RbCoIrCl6 in C2 | r2SCAN+U+rVV10 | nearest neighbours (Ir–Cl) 2.35 Å | nearest neighbours (Co–Cl) 2.44 Å | nearest neighbours (Rb–Cl) 3.23 Å
YRh₂Ir₃ in #191 | r2SCAN | nearest neighbours (Ir–Ir) 2.61 Å | nearest neighbours (Rh–Ir) 2.63 Å | nearest neighbours (Y–Rh) 3.01 Å